First-principles data

Within r2SCAN meta-GGA, RbUTaO6 (Imma, No. 74) is found to have a mean Bader basin volume (Rb) of 31.3 Å³, a mean Bader basin volume (U) of 14.2 Å³, a mean Bader basin volume (Ta) of 9.0 Å³ and a mean Bader basin volume (O) of 16.5 Å³.

Within r2SCAN meta-GGA, Co4RhAl5 (P4/mmm, No. 123) is found to have a mean Bader basin volume (Co) of 17.9 Å³, a mean Bader basin volume (Rh) of 20.9 Å³ and a mean Bader basin volume (Al) of 5.0 Å³.

Within r2SCAN meta-GGA, IrZnSn4 (C2/m, No. 12) is found to have a mean Bader basin volume (Ir) of 22.6 Å³, a mean Bader basin volume (Zn) of 15.1 Å³ and a mean Bader basin volume (Sn) of 22.9 Å³.

Within r2SCAN meta-GGA, ScRuRhIn (Pmmm, No. 47) is found to have a mean Bader basin volume (Sc) of 9.8 Å³, a mean Bader basin volume (Ru) of 19.9 Å³, a mean Bader basin volume (Rh) of 19.7 Å³ and a mean Bader basin volume (In) of 15.8 Å³.

Within r²SCAN+rVV10, Sr3SeS2 (Immm, No. 71) is found to have a mean Bader basin volume (Sr) of 19.1 Å³, a mean Bader basin volume (Se) of 39.7 Å³ and a mean Bader basin volume (S) of 36.3 Å³.

SnTaNbO6 (P-31c, No. 163) was studied in r2SCAN meta-GGA, where its mean Bader basin volume (Sn) equals 19.6 Å³, its mean Bader basin volume (Ta) equals 9.1 Å³, its mean Bader basin volume (Nb) equals 9.0 Å³ and its mean Bader basin volume (O) equals 14.7 Å³.

Within r2SCAN meta-GGA, Sc4As3S (Cmmm, No. 65) is found to have a mean Bader basin volume (Sc) of 11.0 Å³, a mean Bader basin volume (As) of 29.4 Å³ and a mean Bader basin volume (S) of 26.5 Å³.

Ac2(CN2)NCl (Cmmm, No. 65) was studied in r2SCAN meta-GGA, where its mean Bader basin volume (Ac) equals 24.0 Å³, its mean Bader basin volume (C) equals 7.2 Å³, its mean Bader basin volume (N) equals 17.9 Å³ and its mean Bader basin volume (Cl) equals 31.5 Å³.

Within r2SCAN meta-GGA, Y2Ni4Al3 (Cmce, No. 64) is found to have a mean Bader basin volume (Y) of 14.9 Å³, a mean Bader basin volume (Ni) of 20.4 Å³ and a mean Bader basin volume (Al) of 9.9 Å³.

Within r²SCAN+rVV10, C2H8Ag2ClN5O3S2 (P-1, No. 2) is found to have a mean Bader basin volume (Ag) of 21.7 Å³, a mean Bader basin volume (C) of 6.2 Å³, a mean Bader basin volume (O) of 15.5 Å³, a mean Bader basin volume (N) of 13.5 Å³, a mean Bader basin volume (H) of 2.8 Å³ and a mean Bader basin volume (S) of 24.4 Å³.

Within r²SCAN+U, Ag3FeBr2F6 (C2, No. 5) is found to have a mean Bader basin volume (Ag) of 17.6 Å³, a mean Bader basin volume (Fe) of 7.3 Å³, a mean Bader basin volume (Br) of 29.0 Å³ and a mean Bader basin volume (F) of 14.9 Å³.

Within r2SCAN meta-GGA, AgSbF6 (silver hexafluoroantimonate) (P-31c, No. 163) is found to have a mean Bader basin volume (Ag) of 20.6 Å³, a mean Bader basin volume (Sb) of 8.2 Å³ and a mean Bader basin volume (F) of 16.0 Å³.

Within r2SCAN meta-GGA, Ti2Nb3Si4 (P21/c, No. 14) is found to have a mean Bader basin volume (Ti) of 11.3 Å³, a mean Bader basin volume (Nb) of 14.7 Å³ and a mean Bader basin volume (Si) of 18.7 Å³.

Within r2SCAN meta-GGA, MgBeGeO4 (I-4, No. 82) is found to have a mean Bader basin volume (Mg) of 5.3 Å³, a mean Bader basin volume (Be) of 1.3 Å³, a mean Bader basin volume (Ge) of 7.7 Å³ and a mean Bader basin volume (O) of 15.4 Å³.

C10H12N2O2S (P-1, No. 2) was studied in r²SCAN+rVV10, where its mean Bader basin volume (C) equals 9.5 Å³, its mean Bader basin volume (H) equals 6.0 Å³, its mean Bader basin volume (O) equals 15.4 Å³, its mean Bader basin volume (N) equals 13.9 Å³ and its mean Bader basin volume (S) equals 32.1 Å³.

La5Ir3Al2 (I213) was studied in r2SCAN meta-GGA, where its mean Bader basin volume (La) equals 24.0 Å³, its mean Bader basin volume (Ir) equals 34.3 Å³ and its mean Bader basin volume (Al) equals 14.6 Å³.

Within r2SCAN meta-GGA, HfZn2 (P63/mmc, No. 194) is found to have a mean Bader basin volume (Hf) of 15.5 Å³ and a mean Bader basin volume (Zn) of 17.1 Å³.

K3Mn2S4 (C2/c, No. 15) was studied in r²SCAN+rVV10, where its mean Bader basin volume (K) equals 21.1 Å³, its mean Bader basin volume (Mn) equals 13.2 Å³ and its mean Bader basin volume (S) equals 34.6 Å³.

Within r2SCAN meta-GGA, Mg2Ni3Si2 (Pmma, No. 51) is found to have a mean Bader basin volume (Mg) of 5.9 Å³, a mean Bader basin volume (Ni) of 15.5 Å³ and a mean Bader basin volume (Si) of 20.2 Å³.

Within r2SCAN meta-GGA, CaZn3Al (I4mm) is found to have a mean Bader basin volume (Ca) of 14.6 Å³, a mean Bader basin volume (Zn) of 21.2 Å³ and a mean Bader basin volume (Al) of 16.9 Å³.

Within r²SCAN+U, CuVO3F (P-1, No. 2) is found to have a mean Bader basin volume (Cu) of 9.5 Å³, a mean Bader basin volume (V) of 6.4 Å³, a mean Bader basin volume (O) of 12.5 Å³ and a mean Bader basin volume (F) of 12.2 Å³.

Sr2AgGaF8 (C2/m) was studied in r2SCAN meta-GGA, where its mean Bader basin volume (Ag) equals 24.1 Å³, its mean Bader basin volume (Sr) equals 17.0 Å³, its mean Bader basin volume (Ga) equals 6.5 Å³ and its mean Bader basin volume (F) equals 15.1 Å³.

Within r2SCAN meta-GGA, YSc2Ni9 (R-3m, No. 166) is found to have a mean Bader basin volume (Y) of 13.9 Å³, a mean Bader basin volume (Sc) of 10.7 Å³ and a mean Bader basin volume (Ni) of 13.8 Å³.

Within r2SCAN meta-GGA, lomonosovite (Na5Ti2Si2O9(PO4)) is found to have a mean Bader basin volume (Na) of 8.5 Å³, a mean Bader basin volume (Ti) of 6.9 Å³, a mean Bader basin volume (Si) of 2.8 Å³, a mean Bader basin volume (P) of 2.8 Å³ and a mean Bader basin volume (O) of 15.8 Å³.

Within r2SCAN meta-GGA, Sc2Ru3Ga5 (C2/c) is found to have a mean Bader basin volume (Sc) of 11.3 Å³, a mean Bader basin volume (Ru) of 19.9 Å³ and a mean Bader basin volume (Ga) of 15.5 Å³.

Within r2SCAN meta-GGA, BaPd2Ga2Al (Cmcm, No. 63) is found to have a mean Bader basin volume (Ba) of 26.3 Å³, a mean Bader basin volume (Pd) of 22.5 Å³, a mean Bader basin volume (Ga) of 19.4 Å³ and a mean Bader basin volume (Al) of 10.2 Å³.

Rh6Ir2Cu (C2/m, No. 12) was studied in r2SCAN meta-GGA, where its mean Bader basin volume (Rh) equals 13.6 Å³, its mean Bader basin volume (Ir) equals 15.6 Å³ and its mean Bader basin volume (Cu) equals 10.1 Å³.

Within r2SCAN meta-GGA, Sr3Pd4Zn2 (C2/m, No. 12) is found to have a mean Bader basin volume (Sr) of 20.4 Å³, a mean Bader basin volume (Pd) of 26.5 Å³ and a mean Bader basin volume (Zn) of 19.9 Å³.

Within r2SCAN meta-GGA, LaPtCu (P63/mmc) is found to have a mean Bader basin volume (La) of 21.1 Å³, a mean Bader basin volume (Pt) of 27.1 Å³ and a mean Bader basin volume (Cu) of 16.4 Å³.

Within r2SCAN meta-GGA, Ir5Zn2GaB2 (P4/mbm, No. 127) is found to have a mean Bader basin volume (Ir) of 16.9 Å³, a mean Bader basin volume (Zn) of 10.2 Å³, a mean Bader basin volume (Ga) of 9.8 Å³ and a mean Bader basin volume (B) of 5.9 Å³.

Within r²SCAN+rVV10, CaLa2Se4 (Fd-3m, No. 227) is found to have a mean Bader basin volume (La) of 22.2 Å³, a mean Bader basin volume (Ca) of 16.9 Å³ and a mean Bader basin volume (Se) of 43.9 Å³.

Within r²SCAN+rVV10, OF2 (oxygen difluoride) (Pnma, No. 62) is found to have a mean Bader basin volume (O) of 11.3 Å³ and a mean Bader basin volume (F) of 14.0 Å³.